When IPtTe₂ (space group C2/m) is calculated with r2SCAN+rVV10, the formation energy is -0.35 eV per atom.
When LaCu intermetallic (space group R3̄m) is calculated with vdW-DF2, the formation energy is -0.18 eV per atom.
When Co₃(PO₄)₂·8H₂O (space group C2/m) is calculated with r2SCAN+U+rVV10, the formation energy is -1.43 eV per atom.
When Li₂S₃Si (space group Cc) is calculated with r²SCAN, the formation energy is -1.23 eV per atom.
We ran r²SCAN on Li2SrSnO4 (space group I-42m) and found that its formation energy is -2.26 eV per atom.
We ran PBEsol on the strontium osmium oxide SrOs₂O₆ (space group P3̄1m) and found that its formation energy is -1.53 eV per atom.
When the mercury gallium bismuth selenide HgGa₄Bi₄Se (space group R3m) is calculated with LDA (remark: doubtful: it includes the strain energy of another functional's geometry), the formation energy is -0.03 eV per atom.
We ran AM05 on TiNbMoRu intermetallic (space group F4̄3m) and found that its formation energy is -0.32 eV per atom.
When the lanthanum neptunium zirconium nitride La₂NpZrN₄ (space group P2/m) is calculated with r²SCAN, the formation energy is -1.66 eV per atom.
We ran r²SCAN on a random alloy of MgW0.35Mo0.65O4 (space group P2/c) and found that its formation energy is -2.54 eV per atom.
We ran r²SCAN on the gold iridium sulfide AuIrS₂ (space group C2/c) and found that its formation energy is -0.36 eV per atom.
We ran r²SCAN on GeS₈Sn₃ (space group P1) and found that its formation energy is -0.35 eV per atom.
When Pb4SnSeTe4 (space group I4/mmm) is calculated with r²SCAN, the formation energy is -0.47 eV per atom.
When SrPtP2O7 (space group Imma) is calculated with r²SCAN, the formation energy is -2.33 eV per atom.
We ran r²SCAN on AsFeLa₂N₃Ti (space group P4/nmm) and found that its formation energy is -1.49 eV per atom.
We ran r²SCAN on LuRu intermetallic (space group Pm3̄m) and found that its formation energy is -0.46 eV per atom.